Simulation summary

NaClF4 (space group I-4m2); r2SCAN shifted to the HSE06 gap; direct absorption onset at α = 1 μm⁻¹ 5.92 eV; calculated offset of the absorption onset above the band gap 0.32 eV; direct absorption onset at α = 10 μm⁻¹ 6.45 eV; α at 589 nm (direct transitions only) 0.00 per μm; ideal solar conversion efficiency of a 0.5 micron thick PV cell without phonon-assisted absorption 0.0 %
Na2Cu2TeO6 (space group C2/m); r2SCAN shifted to the HSE06 gap; direct absorption onset at α = 1 μm⁻¹ 3.98 eV; calculated offset of the absorption onset above the band gap 0.05 eV; direct absorption onset at α = 10 μm⁻¹ 3.99 eV; α at 589 nm (direct transitions only) 0.00 per μm; ideal solar conversion efficiency of a 0.5 micron thick PV cell without phonon-assisted absorption 0.0 %
CsK(OH)I (space group P2₁/m); r2SCAN+rVV10 shifted to the HSE06 gap; direct absorption onset at α = 1 μm⁻¹ 4.75 eV; calculated offset of the absorption onset above the band gap 0.14 eV; direct absorption onset at α = 10 μm⁻¹ 5.66 eV; α at 589 nm (direct transitions only) 0.00 per μm; ideal solar conversion efficiency of a 0.5 micron thick PV cell without phonon-assisted absorption 0.0 %
MnIF (space group P2₁/c); r2SCAN+U+rVV10 shifted to the HSE06 gap; direct absorption onset at α = 1 μm⁻¹ 4.44 eV; calculated offset of the absorption onset above the band gap 0.09 eV; direct absorption onset at α = 10 μm⁻¹ 5.08 eV; α at 589 nm (direct transitions only) 0.00 per μm; ideal solar conversion efficiency of a 0.5 micron thick PV cell without phonon-assisted absorption 0.0 %